First-principles data

| Crystal | Symmetry | Theory | Remark | Result |
|---|---|---|---|---|
| Y2ScCBi | P4/mmm | r2SCAN | - | energy above the convex hull 71 meV atom⁻¹; atomisation energy per atom 5.13 eV per atom; total density of states (TDOS) at EF 0.61 per eV per atom; band-structure Sommerfeld coefficient γ_band 7.15 mJ/(mol K²); crystal density 6.63 g cm⁻³; ΔEf with SOC -0.679 eV per atom |
| NiRh2Ir | C2/m | r2SCAN | - | energy above the convex hull 30 meV atom⁻¹; atomisation energy per atom 5.65 eV per atom; total density of states (TDOS) at EF 0.94 per eV per atom; band-structure Sommerfeld coefficient γ_band 8.84 mJ/(mol K²); crystal density 14.42 g cm⁻³; ΔEf with SOC 0.004 eV per atom |
| Mg2MoO4(SeO3) | P21 | r2SCAN | - | vib. entropy (50 K) 18 J/(mol K); vib. entropy (100 K) 59 J/(mol K); vib. entropy (200 K) 145 J/(mol K); vib. entropy (298 K) 218 J/(mol K); vib. entropy (600 K) 377 J/(mol K); vib. entropy (1000 K) 509 J/(mol K) |
| YPt2Ge3 | C2/m | r2SCAN | - | energy above the convex hull 79 meV atom⁻¹; atomisation energy per atom 5.23 eV per atom; total density of states (TDOS) at EF 0.26 per eV per atom; band-structure Sommerfeld coefficient γ_band 3.60 mJ/(mol K²); crystal density 10.56 g cm⁻³; ΔEf with SOC -0.701 eV per atom |
| Sb-alloyed Ni3Sn4 (Sb site fraction 6/12 on the Sn sublattice) | - | r2SCAN | - | excess volume relative to the pure elements -15.5 %; formation energy relative to the pure elements -0.191 eV/atom; energy with respect to the most stable combination of other phases 0.049 eV/atom |
| NaBaAlS3 | Pnma | r2SCAN | - | Cv(50 K) 43.2 J/(mol K); Cv(100 K) 85.8 J/(mol K); Cv(200 K) 122.4 J/(mol K); Cv(298 K) 135.0 J/(mol K); Cv(600 K) 145.8 J/(mol K); Cv(1000 K) 148.2 J/(mol K) |
| 44.4La2O3·42.1TiO2·6Al2O3·7.5HfO2 glass | - | r2SCAN+rVV10 | a learned potential made the glass | phonon contribution to the entropy at 300 K 2.69 k_B per atom; zero-point energy (ZPE) 61.3 meV atom⁻¹ |
| Ni3Cd | Pmm2 | PBEsol+DMFT | - | electronic specific heat coefficient 35.012 mJ/(mol K²) |